Crystal, Space group, Theory, Remark, Result
LaAl2, "Cmmm, orthorhombic", DFT (PBEsol), -, unit cell volume (Z = 4) 271.8 Å³
LiGa3, "Pm-3m, cubic", hybrid DFT (HSE06), -, unit cell volume (Z = 1) 65.21 Å³; volume per atom 16.30 Å³
SeO2, "P21/c, monoclinic", vdW-DF-cx, -, unit cell volume 191.0 Å³; number of atoms in the cell 12
Rb2PbSnI6, "P4/mmm, tetragonal", PET-MAD-S 1.6 (machine-learned potential), -, unit cell volume (Z = 1) 491.9 Å³
ordered PbS0.8Se0.2, "R-3m, rhombohedral", MACE-MPA-0 (machine-learned potential), -, "unit cell volume (hexagonal axes, 30 atoms) 835.3 Å³; volume per atom 27.84 Å³"
rock-salt NaF, -, DFT (PBEsol), -, unit cell volume 98.68 Å³; number of atoms in the cell 8
Mn4HgPb, P-6m2, DFT (PBEsol), not the ground state, unit cell volume 97.79 Å³; number of atoms in the cell 6; volume per atom 16.30 Å³
Mo2RhS2Se4, P3m1, DFT (LDA), -, unit cell volume 174.0 Å³; number of atoms in the cell 9
FrKSb3, "Fmmm, orthorhombic", r2SCAN+rVV10, -, unit cell volume (40 atoms) 1748 Å³
IrNi, "P4/mmm, tetragonal", DFT (r2SCAN), -, unit cell volume 24.80 Å³; number of atoms in the cell 2; volume per atom 12.40 Å³
K3B6O10Cl, "R3m, rhombohedral", vdW-DF2, -, "unit cell volume (hexagonal axes, 60 atoms) 812.4 Å³"
Au4Ga2Bi3, C2/m, DFT (r2SCAN), -, unit cell volume (18 atoms) 406.4 Å³
Ag2PbI4, C2/m, DFT (r2SCAN), -, unit cell volume (14 atoms) 546.8 Å³
RbAg3Te2, "P-3m1, trigonal", DFT (PBEsol), -, unit cell volume (6 atoms) 206.0 Å³
β1-NiZn, -, DFT (r2SCAN), -, unit cell volume 23.25 Å³; number of formula units Z 1
KMn2AsTe, I4mm, r2SCAN+rVV10, -, unit cell volume 258.8 Å³; number of formula units Z 2; volume per atom 25.88 Å³